Computed values

When ordered Mg0.5Cd0.5S (space group P-4m2) is calculated with GGA-PBEsol, the conventional cell volume (8 atoms) is 188.8 Å³. We ran PET-OMat-S (machine-learned potential) on Ru4Ni2Al3Ga3 (space group I4/mmm) and found that its cell volume V is 318.3 Å³ and its number of formula units Z is 2. When MgMn5Cr(PO4)6 (space group P1) is calculated with r²SCAN+U, the conventional cell volume is 449.2 Å³ and the number of formula units Z is 1. When YPdGa2 (space group Cmmm) is calculated with GGA-PBE, the unit cell volume (Z = 4) is 319.1 Å³. We ran GGA-PBE on BeZn3O4 (space group Cm) and found that its unit cell volume (16 atoms) is 174.6 Å³ and its volume per atom is 10.91 Å³. When PdNiGe2 (space group Pmn2_1) is calculated with GGA-PBEsol, the unit cell volume (Z = 2) is 116.3 Å³ and the volume per atom is 14.54 Å³. We ran GGA-PBEsol on Ta2RuNiSn2 (space group I-42d) and found that its volume of the unit cell (24 atoms) is 440.4 Å³. We ran GGA-PBEsol on Ru2NiSi6 (space group I4/mmm) and found that its volume of the conventional unit cell is 255.2 Å³ and its number of formula units Z is 2.